Within Stillinger-Weber (force field), HgZnTe2 (I-42d) (at 4.5 GPa) is found to have a frequency of the lowest Γ-point optical mode (negative values denote imaginary frequencies) of 58.37 cm^-1.

LiNi2P2 (I4/mmm) was studied in optB88-vdW, where its frequency of the lowest Γ-point optical mode (negative values denote imaginary frequencies) equals 147.8 cm^-1.

orthorhombic bismuth oxysulfide (Bi2O2S) (Pnnm, #58) (uniaxial [001] strain of +0.5%) was studied in DFT-HSE06, where its frequency of the lowest Γ-point optical mode (negative values denote imaginary frequencies) equals 11.30 cm^-1.

tetragonal SrGaBS4 (P4/nbm, #125) was studied in DFT-r2SCAN, where its frequency of the lowest Γ-point optical mode (negative values denote imaginary frequencies) equals 57.14 cm^-1, its ⟨ε∞⟩ equals 4.524, its direction-averaged n(0) equals 2.127 and its signed birefringence (nε − nω) equals 0.213.

Within MACE-MPA-0 (machine-learned potential), hexagonal VNiAs (P-62m, #189) is found to have a frequency of the lowest Γ-point optical mode (negative values denote imaginary frequencies) of 113.8 cm^-1.

Within SevenNet-l3i5 (machine-learned potential), orthorhombic SrCaAgN (Cmcm, #63) is found to have a frequency of the lowest Γ-point optical mode (negative values denote imaginary frequencies) of 46.72 cm^-1.

Within SevenNet-l3i5+D3(BJ) (machine-learned potential), tetragonal SrNbNO2 (I4cm, #108) (uniaxial [110] strain of +1%, laterally clamped) is found to have a frequency of the lowest Γ-point optical mode (negative values denote imaginary frequencies) of 92.52 cm^-1.

Within EAM (force field), cubic TiCu2Al (Fm-3m, #225) (biaxially strained by -1.6% in the (001) plane) is found to have a frequency of the lowest Γ-point optical mode (negative values denote imaginary frequencies) of 149.6 cm^-1.

Within WC, cubic Na3AuO (Pm-3m, #221) is found to have a frequency of the lowest Γ-point optical mode (negative values denote imaginary frequencies) of 105.2 cm^-1.

rhombohedral Ba4N2FI (R-3m, #166) (at the lattice parameters of Ba4N2FBr) was studied in DFT-PBEsol, where its frequency of the lowest Γ-point optical mode (negative values denote imaginary frequencies) equals 28.51 cm^-1.

monoclinic TaAu5 (C2/m, #12) (at a pressure of 12 GPa) was studied in EAM (force field) (remark: doubtful: it relaxed to a cell whose proportions differ from the given one's by over 8%), where its frequency of the lowest Γ-point optical mode (negative values denote imaginary frequencies) equals 39.21 cm^-1.

hexagonal boron phosphide (BP) (P-6m2, #187) (uniaxial [1-100] strain of -3%, laterally clamped) was studied in DFT (LDA), where its frequency of the lowest Γ-point optical mode (negative values denote imaginary frequencies) equals 39.97 cm^-1.